First-principles data

DFT (PBEsol) run on Pt3Ni5Ge3Si5 (space group Pm, #6) finished: cell volume V (16 atoms) = 216.5 Å³